First-principles data

* Y2ZnSi3 [Imm2]: DFT (r2SCAN) mean net atomic charge of Y from Bader analysis 1.62 e, mean net atomic charge of Zn from Bader analysis -0.60 e, mean net atomic charge of Si from Bader analysis -0.88 e
* AgBSe2 [Cm]: r2SCAN+rVV10 mean net atomic charge of Ag from Bader analysis 0.36 e, mean net atomic charge of B from Bader analysis 0.83 e, mean net atomic charge of Se from Bader analysis -0.60 e
* thallium barium vanadium oxide (TlBaVO$_{4}$) [Pnma]: DFT (r2SCAN) mean net atomic charge of Tl from Bader analysis 0.76 e, mean net atomic charge of Ba from Bader analysis 1.65 e, mean net atomic charge of V from Bader analysis 2.21 e, mean net atomic charge of O from Bader analysis -1.15 e
* Y-Ru-In compound Y$_{12}$Ru$_{3}$In$_{2}$ [I4/mmm]: DFT (r2SCAN) mean net atomic charge of Y from Bader analysis 1.16 e, mean net atomic charge of Ru from Bader analysis -3.04 e, mean net atomic charge of In from Bader analysis -2.39 e
* C$_{9}$H$_{9}$NO$_{2}$S [P-1]: r2SCAN+rVV10 mean net atomic charge of C from Bader analysis 0.06 e, mean net atomic charge of H from Bader analysis 0.11 e, mean net atomic charge of O from Bader analysis -1.39 e, mean net atomic charge of N from Bader analysis -1.32 e, mean net atomic charge of S from Bader analysis 2.62 e
* Sc-Ag-Au-Zn compound Sc$_{2}$AgAu$_{2}$Zn$_{3}$ [P-4m2]: DFT (r2SCAN) mean net atomic charge of Sc from Bader analysis 1.60 e, mean net atomic charge of Ag from Bader analysis -0.54 e, mean net atomic charge of Au from Bader analysis -1.34 e, mean net atomic charge of Zn from Bader analysis 0.01 e
* C40 HfSn$_{2}$: DFT (r2SCAN) mean net atomic charge of Hf from Bader analysis 1.25 e, mean net atomic charge of Sn from Bader analysis -0.63 e
* AuGeAs [C2]: DFT (r2SCAN) mean net atomic charge of Au from Bader analysis -0.36 e, mean net atomic charge of Ge from Bader analysis 0.41 e, mean net atomic charge of As from Bader analysis -0.05 e
* CdIBr [P3m1]: r2SCAN+rVV10 mean net atomic charge of Cd from Bader analysis 0.99 e, mean net atomic charge of I from Bader analysis -0.43 e, mean net atomic charge of Br from Bader analysis -0.56 e
* barium calcium tin sulfide (Ba$_{2}$CaSnS$_{4}$) [P2/m]: r2SCAN+rVV10 mean net atomic charge of Ba from Bader analysis 1.44 e, mean net atomic charge of Ca from Bader analysis 1.54 e, mean net atomic charge of Sn from Bader analysis 1.05 e, mean net atomic charge of S from Bader analysis -1.36 e
* K4CuAgAs2 [C2/m, #12]: r2SCAN+rVV10 mean net atomic charge of K from Bader analysis 0.74 e, mean net atomic charge of Cu from Bader analysis -0.13 e, mean net atomic charge of Ag from Bader analysis -0.28 e, mean net atomic charge of As from Bader analysis -1.27 e
* MgSnN2 [I-42d]: DFT (r2SCAN) mean net atomic charge of Mg from Bader analysis 1.70 e, mean net atomic charge of Sn from Bader analysis 1.96 e, mean net atomic charge of N from Bader analysis -1.83 e
* neptunium phosphide (Np$_{3}$P$_{4}$) [I-43d]: DFT (r2SCAN) mean net atomic charge of Np from Bader analysis 1.66 e, mean net atomic charge of P from Bader analysis -1.24 e
* cesium promethium tin sulfide (CsPmSnS$_{3}$) [P2$_{1}$/m]: r2SCAN+rVV10 mean net atomic charge of Cs from Bader analysis 0.82 e, mean net atomic charge of Pm from Bader analysis 1.94 e, mean net atomic charge of Sn from Bader analysis 0.87 e, mean net atomic charge of S from Bader analysis -1.21 e
* cesium rubidium beryllium arsenide (Cs$_{2}$Rb$_{2}$BeAs$_{2}$) [R-3m]: r2SCAN+rVV10 mean net atomic charge of Cs from Bader analysis 0.69 e, mean net atomic charge of Rb from Bader analysis 0.73 e, mean net atomic charge of Be from Bader analysis 1.44 e, mean net atomic charge of As from Bader analysis -2.15 e
* C$_{24}$H$_{22}$Cl$_{6}$N$_{6}$O$_{4}$Zn [C2]: r2SCAN+rVV10 mean net atomic charge of Zn from Bader analysis 1.21 e, mean net atomic charge of C from Bader analysis 0.39 e, mean net atomic charge of O from Bader analysis -1.10 e, mean net atomic charge of N from Bader analysis -0.99 e, mean net atomic charge of H from Bader analysis 0.09 e, mean net atomic charge of Cl from Bader analysis -0.39 e
* potassium copper niobium selenide (K$_{3}$Cu$_{3}$Nb$_{2}$Se$_{8}$) [C2/c]: r2SCAN+rVV10 mean net atomic charge of K from Bader analysis 0.84 e, mean net atomic charge of Cu from Bader analysis 0.33 e, mean net atomic charge of Nb from Bader analysis 1.61 e, mean net atomic charge of Se from Bader analysis -0.84 e
* Ag$_{4}$SiTe$_{5}$ [I4]: r2SCAN+rVV10 mean net atomic charge of Ag from Bader analysis 0.19 e, mean net atomic charge of Si from Bader analysis 0.65 e, mean net atomic charge of Te from Bader analysis -0.28 e
* Co-Pt-Cu compound CoPt$_{12}$Cu$_{3}$ [P4/mmm]: DFT (r2SCAN) mean net atomic charge of Co from Bader analysis 0.81 e, mean net atomic charge of Pt from Bader analysis -0.19 e, mean net atomic charge of Cu from Bader analysis 0.51 e
* K8I4BrCl3 [R-3m]: r2SCAN+rVV10 mean net atomic charge of K from Bader analysis 0.84 e, mean net atomic charge of I from Bader analysis -0.81 e, mean net atomic charge of Br from Bader analysis -0.84 e, mean net atomic charge of Cl from Bader analysis -0.86 e
* Sr-Hg-Sn compound SrHgSn [P6$_{3}$mc]: DFT (r2SCAN) mean net atomic charge of Sr from Bader analysis 1.39 e, mean net atomic charge of Hg from Bader analysis -0.80 e, mean net atomic charge of Sn from Bader analysis -0.60 e
* magnesium chromium oxide (Mg$_{2}$Cr$_{3}$O$_{8}$) [P-1]: r2SCAN+U mean net atomic charge of Mg from Bader analysis 1.77 e, mean net atomic charge of Cr from Bader analysis 2.06 e, mean net atomic charge of O from Bader analysis -1.22 e
* C$_{14}$H$_{15}$BrO$_{4}$S [P-1]: r2SCAN+rVV10 mean net atomic charge of C from Bader analysis 0.18 e, mean net atomic charge of H from Bader analysis 0.07 e, mean net atomic charge of O from Bader analysis -1.22 e, mean net atomic charge of S from Bader analysis 1.38 e, mean net atomic charge of Br from Bader analysis -0.10 e
* calcium hafnium molybdenum nitride (Ca$_{3}$Hf$_{3}$MoN$_{8}$) [R-3m]: DFT (r2SCAN) mean net atomic charge of Ca from Bader analysis 1.46 e, mean net atomic charge of Hf from Bader analysis 2.39 e, mean net atomic charge of Mo from Bader analysis 2.32 e, mean net atomic charge of N from Bader analysis -1.73 e